First-principles data

Q: What does DFT-r2SCAN give for hexagonal BeLiKF<sub>4</sub> (P6<sub>3</sub>)?
A: The electronic part of the relative permittivity (ε<sub>el</sub>) is 1.79, the ionic permittivity is 3.08, the n is 1.34, the birefringence is 0.004, the normal-incidence reflectivity from ε<sub>∞</sub> is 0.021 and the optical polarizability is 4.68 Å³ per formula unit.

Task: estimate the DFT-PBEsol result for monoclinic Cd<sub>2</sub>Sn<sub>2</sub>AsBiSb<sub>2</sub> (C2).
Answer: frequency of the lowest Γ-point optical mode (negative values denote imaginary frequencies) 25.64 cm^-1

Task: estimate the DFT-r2SCAN result for monoclinic Be<sub>2</sub>Ge<sub>2</sub>As<sub>3</sub>P (C2).
Answer: strongest infrared line wavenumber 569 cm^-1, intensity of the strongest infrared line 342 km/mol, total integrated IR intensity 1420 km/mol and highest polar LO phonon frequency 579 cm^-1

Task: estimate the r2SCAN+U+rVV10 result for AlMoBr7 (Pc).
Answer: magnetisation μ<sub>0M</sub> 0.077 T

Q: What does r2SCAN+rVV10 give for monoclinic BiSb<sub>3</sub>S<sub>6</sub>(10-1) (P2<sub>1</sub>/m) (S termination above Sb and S, from the bulk band edges)?
A: The surface electron affinity is 4.6 eV.

Task: estimate the DFT-r2SCAN result for monoclinic Ca<sub>2</sub>C<sub>2</sub>At (C2/c).
Answer: Ca 3d partial density of states at the Fermi level per eV per Ca atom 0.79, C 2p partial density of states at the Fermi level per eV per C atom 0.47 and At 6p partial density of states at the Fermi level per eV per At atom 0.040

Q: What does DFT-r2SCAN give for brannerite-type V<sub>2</sub>ZnO<sub>6</sub>(100) (a half layer of Zn termination above O, from the bulk band edges)?
A: The VBM depth below vacuum is 7.7 eV.

Q: What does r2SCAN shifted to the HSE06 gap give for tetragonal TaBi<sub>4</sub>O<sub>8</sub>Cl (P4/mmm)?
A: The theoretical blueshift of the absorption onset from the bandgap is 0.42 eV, the absorption threshold for vertical transitions at α = 10 μm⁻¹ is 4.34 eV, the α<sub>dir</sub>(589 nm) is 0.00 per μm and the ideal solar cell efficiency for a 0.5 μm thick absorber with direct absorption only is 4.1 %.

Q: What does r2SCAN+U give for triclinic V<sub>4</sub>P<sub>7</sub>O<sub>24</sub> (P-1)?
A: The single-crystal elastic constant C11 is 159 GPa, the single-crystal elastic constant C12 is 71.2 GPa, the single-crystal elastic constant C13 is 53.8 GPa, the single-crystal elastic constant C22 is 146 GPa, the single-crystal elastic constant C23 is 62.1 GPa and the single-crystal elastic constant C33 is 180 GPa.

Task: estimate the r2SCAN+rVV10 result for triclinic C<sub>16</sub>H<sub>34</sub>Cu<sub>2</sub>N<sub>8</sub>O<sub>2</sub>PtS<sub>4</sub> (P-1).
Answer: occupation n_3p per S atom 4.2 and occupied S 3p band center relative to the valence band maximum -3.69 eV

Task: estimate the r2SCAN with HSE06 band edges result for C on P's site in BeSiAsP (I212121).
Answer: (-1/0) acceptor level above the valence band 0.07 eV and (-1/0) acceptor level below the conduction band 1.46 eV

Q: What does DFT-r2SCAN give for the (110) surface of V2RuGe (Ama2)?
A: The workfunction is 4.1 eV.

Task: estimate the DFT-r2SCAN result for tetragonal Zn<sub>2</sub>BaGe<sub>2</sub> (I4/mmm).
Answer: unscreened Drude plasma frequency ħω_p 6.21 eV, minimum unscreened ħω_p over polarizations 4.07 eV, lowest bulk plasmon energy 11.78 eV, negative of the ratio of the real to the imaginary part of the permittivity at 633 nm 0.34, absorptance averaged over the solar spectrum in the opaque limit 36 % and T<sub>lum</sub> (film thickness 10 nm) 34 %

Task: estimate the r2SCAN+rVV10 result for orthorhombic C<sub>11</sub>H<sub>6</sub>As<sub>2</sub>Fe<sub>3</sub>O<sub>9</sub> (Cmc2<sub>1</sub>).
Answer: first-neighbor distance r(H–C) 1.09 Å, first-neighbor distance r(C–O) 1.15 Å, first-neighbor distance r(Fe–C) 1.75 Å and first-neighbor distance r(C–As) 1.95 Å

Q: What does DFT-HSE06 give for LaCoAl5 (P4/mmm) (at 6 GPa)?
A: The frequency of the lowest Γ-point optical mode (negative values denote imaginary frequencies) is 153.1 cm^-1.

Task: estimate the DFT-r2SCAN result for orthorhombic GeTa<sub>2</sub>O<sub>6</sub> (Pnma).
Answer: magnetization M 0.0 μB/atom

Task: estimate the DFT-HSE06 result for C8H14O4 (P1).
Answer: theoretical E<sub>g</sub>^dir 6.98 eV and theoretical E<sub>g</sub>^SOC 6.88 eV

Task: estimate the DFT-r2SCAN result for Al on Hf's site next to W on Hf's site in HfZrO4 (Pc) (an ordered alloy).
Answer: metastable (-3/-2) triple acceptor level above the valence band 4.26 eV

Task: estimate the DFT-r2SCAN result for tetragonal Zn<sub>5</sub>Ni<sub>4</sub>Mg (P4/mmm).
Answer: interband imaginary permittivity ε″ at 3 eV 11 and interband imaginary permittivity ε″ at 5 eV 5.6

Q: What does DFT-r2SCAN give for monoclinic GaIn<sub>7</sub>O<sub>12</sub> (C2/c)?
A: The single-crystal elastic constant C46 is 0.6 GPa.

Task: estimate the PET-OMat-S (machine-learned potential) result for tetragonal Co<sub>4</sub>Fe<sub>3</sub>Ge (P4/mmm) (at 8 GPa).
Answer: frequency of the lowest Γ-point optical mode (negative values denote imaginary frequencies) 127.1 cm^-1

Q: What does DFT-r2SCAN give for hexagonal Sn<sub>3</sub>PdSr<sub>3</sub>Ge<sub>2</sub> (P-62m)?
A: The ε<sub>1</sub> at 633 nm is -4.1 and the absorptive part ε<sub>2</sub> of the complex permittivity for 633 nm light is 18.

Measurements on BaSe (Fm-3m) find a refractive index of 2.268 (B1, at 589 nm).
Q: What does r2SCAN0 give for rock-salt BaSe (remark: of the electrons alone, at long wavelengths)?
A: The n is 2.10 and the birefringence is 0.000.

Task: estimate the DFT-PBEsol result for triclinic RuSn<sub>4</sub>P<sub>4</sub> (P1).
Answer: average electron effective mass 0.22 m0

Task: estimate the r2SCAN+rVV10 with HSE06 band edges result for a V<sub>2</sub>AlC(0001) contact on RuSb<sub>2</sub>(010) (remark: this method failed a lab check: a barrier's change between two metals on one substrate).
Answer: φ<sub>Bn</sub> -0.13 eV and φ<sub>Bp</sub> 0.65 eV

Q: What does r2SCAN+rVV10 give for a film of NiSi<sub>2</sub>(110) on La<sub>2</sub>Hf<sub>2</sub>O<sub>7</sub>(110)?
A: The minimum interfacial distance is 1.69 Å and the interface dipole potential step ΔV is 1.88 eV.

Q: What does DFT-r2SCAN give for europium chlorapatite (Eu<sub>5</sub>P<sub>3</sub>O<sub>12</sub>Cl)?
A: The first-neighbor distance r(P–O) is 1.54 Å, the first-neighbor distance r(Eu–O) is 2.43 Å and the first-neighbor distance r(Eu–Cl) is 3.05 Å.

Task: estimate the DFT-r2SCAN result for hexagonal InNiLa (P-62m).
Answer: E<sub>form</sub> -0.5 eV per atom

Q: What does DFT-r2SCAN give for cubic Laves phase Os<sub>2</sub>U?
A: The U 6d partial density of states at the Fermi level per eV per U atom is 0.43, the U 5f partial density of states at the Fermi level per eV per U atom is 1.78 and the Os 5d partial density of states at the Fermi level per eV per Os atom is 0.70.

Task: estimate the DFT-PBEsol result for tetragonal Co<sub>2</sub>YP<sub>2</sub> (I4/mmm).
Answer: frequency of the lowest Γ-point optical mode (negative values denote imaginary frequencies) 175.9 cm^-1

Q: What does DFT-r2SCAN give for cubic CoEuNaH<sub>6</sub> (F-43m)?
A: The plasma energy is 0.56 eV, the r.m.s. Fermi speed is 0.98 ×10⁵ m/s, the resistivity–mean free path product (ρλ) is 260 ×10⁻¹⁶ Ω m² and the transport spin polarisation is 100 %.

Q: What does r2SCAN+rVV10 give for a film of MgSiN<sub>2</sub>(100) on Ge(100)?
A: The work per unit area to separate the interface into two free surfaces is 1.63 J/m^2, the minimum interfacial distance is 1.89 Å and the interface dipole potential step ΔV is -0.31 eV.